Q: What does r²SCAN with HSE06 band edges give for the B_{Al} defect in Al3 B4 Ho1 O12 [No. 155] (in the growth that favours it most) (remark: further charges may be stable)?
A: The energy of defect formation with the Fermi level at the gap centre is 2.85 eV.

Task: estimate the r²SCAN+rVV10 with HSE06 band edges result for the N_{Se} defect in Sb1 Sc1 Se3 [No. 11] (site 2e at 0.78 0.25 0.51, in the growth that favours it most).
Answer: energy of defect formation with the Fermi level at the gap centre 1.49 eV